## Dy(IO3)3 (P2_1/c)
DFT-r2SCAN results
volume of the conventional unit cell: 796.1 Å³
number of formula units Z: 4
volume per atom: 15.31 Å³

## Mg2LaYNi4Ga4 (C2/m)
DFT-HSE06 results
cell volume V: 419.3 Å³
number of atoms in the cell: 24

## LiAg2Sb (Fm-3m)
DFT-PBE results
volume of the unit cell: 310.7 Å³
number of formula units Z: 4

## Pd2P4SO11 (P2)
DFT-PBEsol results
cell volume V: 263.0 Å³
number of atoms in the cell: 18

## BaPbSn2O6 (P4/mmm)
DFT-PBEsol results
unit cell volume (10 atoms): 138.4 Å³

## Ta7Co6 mu phase
DFT-PBE results
unit cell volume (hexagonal axes): 559.5 Å³
number of formula units Z: 3

## TiCr2B4 (Immm)
DFT-r2SCAN results
conventional cell volume: 116.9 Å³
number of formula units Z: 2

## BaAu3Ga2 (Cmcm)
DFT-r2SCAN results
unit-cell volume (24 atoms): 528.7 Å³